Calculated properties

When a MoSSe/W0.5Mo0.5S2 van der Waals heterostructure is calculated with HSE06 with r2SCAN's spin-orbit shift, the computed E_g(bottom layer) is 2.05 eV and the computed E_g(top layer) is 1.94 eV.
We ran HSE06 with r2SCAN's spin-orbit shift on a PtTeSe/SnS van der Waals heterostructure and found that its computed E_g(bottom layer) is 2.126 eV and its computed E_g(top layer) is 1.131 eV.
When a CF/W0.75Mo0.25Se2 van der Waals heterostructure is calculated with HSE06 with r2SCAN's spin-orbit shift, the computed E_g(bottom layer) is 1.74 eV and the computed E_g(top layer) is 4.91 eV.
When WTeS on ZrS2 is calculated with HSE06 with r2SCAN's spin-orbit shift, the computed E_g(bottom layer) is 1.981 eV and the computed E_g(top layer) is 1.649 eV.
When a BiTeBr/SnSe2 van der Waals heterostructure is calculated with HSE06 with r2SCAN's spin-orbit shift, the computed E_g(bottom layer) is 1.45 eV.